[r2SCAN meta-GGA] orthorhombic ZnSc₄Se₃ (Cmmm): electric field gradient Vzz at Zn = 4.88 ×10²¹ V/m², Zn-site field-gradient asymmetry parameter = 0.09, magnitude of e²qQ/h at the Zn site = 14.4 MHz, highest NQR transition frequency for Zn = 4.31 MHz
[r2SCAN meta-GGA] trigonal CsNi₂S₃ (P-3m1): electric field gradient Vzz at Cs = -6.77 ×10²¹ V/m², Cs-site field-gradient asymmetry parameter = 0.00, magnitude of e²qQ/h at the Cs site = 0.562 MHz, highest NQR transition frequency for Cs = 0.120 MHz, electric field gradient Vzz at S = -4.10 ×10²¹ V/m², S-site field-gradient asymmetry parameter = 0.61
[r2SCAN meta-GGA] hexagonal Zn₂In (P6₃/mmc): electric field gradient Vzz at In = 6.95 ×10²¹ V/m², In-site field-gradient asymmetry parameter = 0.00, magnitude of e²qQ/h at the In site = 130 MHz, highest NQR transition frequency for In = 21.6 MHz
[r2SCAN meta-GGA] tetragonal Ca₂Rh₃AlSi₄ (P-4m2): electric field gradient Vzz at Ca = 1.51 ×10²¹ V/m², Ca-site field-gradient asymmetry parameter = 0.09, magnitude of e²qQ/h at the Ca site = 1.49 MHz, highest NQR transition frequency for Ca = 0.319 MHz, electric field gradient Vzz at Al = -0.49 ×10²¹ V/m², Al-site field-gradient asymmetry parameter = 0.00
[r2SCAN+rVV10] monoclinic C₁₆H₁₄I₂N₂ (P2₁/c): electric field gradient Vzz at N = -8.84 ×10²¹ V/m², N-site field-gradient asymmetry parameter = 0.26, magnitude of e²qQ/h at the N site = 4.37 MHz, highest NQR transition frequency for N = 3.57 MHz, electric field gradient Vzz at I = 111 ×10²¹ V/m², I-site field-gradient asymmetry parameter = 0.12
[r2SCAN meta-GGA] orthorhombic MnAuGa (Immm): electric field gradient Vzz at Mn = -1.02 ×10²¹ V/m², Mn-site field-gradient asymmetry parameter = 0.92, magnitude of e²qQ/h at the Mn site = 8.11 MHz, highest NQR transition frequency for Mn = 2.17 MHz, electric field gradient Vzz at Ga = 8.82 ×10²¹ V/m², Ga-site field-gradient asymmetry parameter = 0.29
[r2SCAN meta-GGA] Y5ZnSe4 (I4/m): electric field gradient Vzz at Zn = -0.42 ×10²¹ V/m², Zn-site field-gradient asymmetry parameter = 0.00, magnitude of e²qQ/h at the Zn site = 1.25 MHz, highest NQR transition frequency for Zn = 0.375 MHz, electric field gradient Vzz at Se = 2.64 ×10²¹ V/m², Se-site field-gradient asymmetry parameter = 0.78
[r2SCAN meta-GGA] orthorhombic CdVO₃Cl (Pnma): electric field gradient Vzz at Cl = -8.18 ×10²¹ V/m², Cl-site field-gradient asymmetry parameter = 0.80, magnitude of e²qQ/h at the Cl site = 16.2 MHz, highest NQR transition frequency for Cl = 8.90 MHz
[r2SCAN meta-GGA] NaCoIO6 (P312): electric field gradient Vzz at O = -13.5 ×10²¹ V/m², O-site field-gradient asymmetry parameter = 0.86, magnitude of e²qQ/h at the O site = 8.33 MHz, highest NQR transition frequency for O = 2.25 MHz
[r2SCAN+U+rVV10] triclinic NH₄V₃O₇ (P-1): electric field gradient Vzz at N = -0.42 ×10²¹ V/m², N-site field-gradient asymmetry parameter = 0.36, magnitude of e²qQ/h at the N site = 0.206 MHz, highest NQR transition frequency for N = 0.173 MHz
[r2SCAN+U] monoclinic KFe₃(HPO₄)₂(H₂PO₄)F₂ (C2/c): electric field gradient Vzz at K = 0.48 ×10²¹ V/m², K-site field-gradient asymmetry parameter = 0.63, magnitude of e²qQ/h at the K site = 0.706 MHz, highest NQR transition frequency for K = 0.376 MHz, electric field gradient Vzz at F = -3.36 ×10²¹ V/m², F-site field-gradient asymmetry parameter = 0.55
[r2SCAN meta-GGA] monoclinic Mn₄FeC₂ (C2): electric field gradient Vzz at Fe = -2.42 ×10²¹ V/m², Fe-site field-gradient asymmetry parameter = 0.92
[r2SCAN meta-GGA] Ca2ScRh5B2 (P4/mbm): electric field gradient Vzz at Ca = 4.59 ×10²¹ V/m², Ca-site field-gradient asymmetry parameter = 0.22, magnitude of e²qQ/h at the Ca site = 4.53 MHz, highest NQR transition frequency for Ca = 0.966 MHz, electric field gradient Vzz at Sc = -0.96 ×10²¹ V/m², Sc-site field-gradient asymmetry parameter = 0.00
[r2SCAN meta-GGA] monoclinic LiMgAl₃H₁₂ (lithium magnesium alanate) (P2₁/c): electric field gradient Vzz at Li = 0.045 ×10²¹ V/m², Li-site field-gradient asymmetry parameter = 0.54, magnitude of e²qQ/h at the Li site = 0.044 MHz, highest NQR transition frequency for Li = 0.023 MHz, electric field gradient Vzz at Mg = 0.21 ×10²¹ V/m², Mg-site field-gradient asymmetry parameter = 0.12
[r2SCAN meta-GGA] L10 PdZn (P4/mmm): electric field gradient Vzz at Zn = -1.87 ×10²¹ V/m², Zn-site field-gradient asymmetry parameter = 0.00, magnitude of e²qQ/h at the Zn site = 5.52 MHz, highest NQR transition frequency for Zn = 1.66 MHz
[r2SCAN+U] tetragonal Ra₂Cu₂CmNbO₈ (P4/mmm): electric field gradient Vzz at Nb = -8.04 ×10²¹ V/m², Nb-site field-gradient asymmetry parameter = 0.00, magnitude of e²qQ/h at the Nb site = 62.2 MHz, highest NQR transition frequency for Nb = 10.4 MHz